{"formula": "ordered Cd0.6Zn0.4O", "sg": "R-3m, rhombohedral", "xc": "DFT-PBE", "unit cell volume (hexagonal axes, 30 atoms) [Å³]": 364.0, "volume per atom [Å³]": 12.13}
{"formula": "Ag3Sb", "sg": "Pmm2", "xc": "DFT-PBEsol", "unit cell volume [Å³]": 75.46, "number of atoms in the cell": 4, "volume per atom [Å³]": 18.87}
{"formula": "Ca2ZnAl", "sg": "Cmcm", "xc": "HSE12s", "unit cell volume (Z = 4) [Å³]": 415.3}
{"formula": "Hf2ZrIr6Pt3", "sg": "C2/m, monoclinic", "xc": "hybrid DFT (HSE06)", "unit cell volume (Z = 2) [Å³]": 369.6, "volume per atom [Å³]": 15.40}